Calculated properties

Q: What does r²SCAN give for BrK₃Mo₂O₇ (space group P6₃/mmc, hexagonal)?
A: The hole effective mass in the ab plane is 17 m_0.

Task: estimate the r2SCAN+U result for BrCoO₂Ra (space group Cmcm, orthorhombic).
Answer: hole effective mass along c 2.6 m_0 and hole eff. mass (a direction) 21 m_0